Computed values

HfTiInAl [P4mm] by PET-OMat-S (machine-learned potential) -> volume of the conventional unit cell 76.07 Å³, number of formula units Z 1
Ta2Ru3Al [P4/mmm] by PET-MAD-S 1.6 (machine-learned potential) -> volume of the conventional unit cell (Z = 1) 90.29 Å³
YSi2 [C2/m] by HSE06 hybrid DFT -> unit-cell volume (Z = 4) 235.2 Å³
Tc2O5F4 [P21/c] by r2SCAN+rVV10 -> unit cell volume (44 atoms) 608.5 Å³
Cs2SiS3 [C2/m] by r2SCAN meta-GGA -> unit-cell volume (24 atoms) 810.0 Å³
Sr16Co7PdMo8O48 [P-1] by HSE06 hybrid DFT -> unit-cell volume 993.6 Å³, number of formula units Z 1
D03 LaMg3 by r2SCAN meta-GGA -> volume of the unit cell (Z = 4) 422.1 Å³
Be7B2C3 [R3m] by r2SCAN meta-GGA -> unit cell volume (hexagonal axes) 242.6 Å³, number of atoms in the cell 36
TiNb2Pt4Al [R-3m] by DFT (PBEsol) -> cell volume (hexagonal axes, 24 atoms) 378.4 Å³, volume per atom 15.77 Å³
Nb5VCr2 [C2] by PET-OMat-S (machine-learned potential) -> cell volume 257.5 Å³, number of atoms in the cell 16
TmLi2In [Fm-3m] by MACE-MPA-0 (machine-learned potential) -> unit cell volume (Z = 4) 315.4 Å³, volume per atom 19.71 Å³
Zn4TeSe3 [P-43m] by r2SCAN meta-GGA -> volume of the conventional unit cell (8 atoms) 193.4 Å³
HfCu2 [P6/mmm] by PET-MAD-S 1.6 (machine-learned potential) -> unit cell volume 44.37 Å³, number of formula units Z 1
Mg2Ga2O3 [P63/mmc] by r2SCAN meta-GGA -> cell volume V (Z = 2) 172.2 Å³
Fe2Co2Ga [R-3m] by r2SCAN meta-GGA -> volume of the unit cell (hexagonal axes) 175.5 Å³, number of atoms in the cell 15
Sc4Cu2In5 [P2/m] by r2SCAN meta-GGA -> cell volume V (Z = 1) 228.4 Å³
PtTi3GeSi3 [Pm] by PET-OMat-S (machine-learned potential) -> cell volume (Z = 1) 129.3 Å³
VNiPt2 [P4/mmm] by r2SCAN meta-GGA -> cell volume (Z = 1) 54.48 Å³
Li5Nd9Ti16O48 [Pm] by r2SCAN meta-GGA -> unit cell volume 905.6 Å³, number of formula units Z 1, volume per atom 11.61 Å³
titania [Fd-3m] by rigid-ion Morse (force field) -> cell volume 558.6 Å³, number of atoms in the cell 24, volume per atom 23.28 Å³
Ta2Sn [I4/mmm] by r2SCAN+rVV10 -> unit cell volume 113.4 Å³, number of atoms in the cell 6, volume per atom 18.89 Å³
α-tin [Fd-3m] by DFT (PBE) -> unit cell volume 293.4 Å³, number of atoms in the cell 8, volume per atom 36.68 Å³
OF2 [Aea2] by rev-vdW-DF2 -> unit cell volume (Z = 4) 191.4 Å³, volume per atom 15.95 Å³
Pb3CdSe4 [I4/mmm] by GFN1-xTB (tight binding) -> volume of the unit cell 412.7 Å³, number of formula units Z 2
CoIr [R-3m] by DFT (PBEsol) (remark: not the ground state) -> unit cell volume (hexagonal axes, Z = 3) 74.46 Å³
Ca3FeRhO6 [R-3c] by r2SCAN meta-GGA -> unit cell volume (hexagonal axes) 779.5 Å³, number of atoms in the cell 66
α-K2Hg3Sn2S8 by BLYP -> conventional cell volume 1984 Å³, number of formula units Z 4
CaMgB8 [Pmn21] by DFT (PBE) -> unit-cell volume (20 atoms) 188.5 Å³, volume per atom 9.423 Å³
Cs8S3 [Pm-3m] by DFT (PBE) -> unit-cell volume 595.4 Å³, number of formula units Z 1
BaCoTe2O8 [C2/m] by r2SCAN meta-GGA -> unit cell volume (Z = 2) 389.5 Å³
WMo3Ag2Pt2 [Pmm2] by DFT (PBE) -> cell volume V 127.1 Å³, number of formula units Z 1, volume per atom 15.89 Å³
Sc3PbC [Pm-3m] by r2SCAN meta-GGA -> volume of the conventional unit cell (5 atoms) 93.95 Å³, volume per atom 18.79 Å³